Calculated properties

r²SCAN predicts that La5Ru19P12 (P-62m) has a bulk elastic modulus of 207 GPa.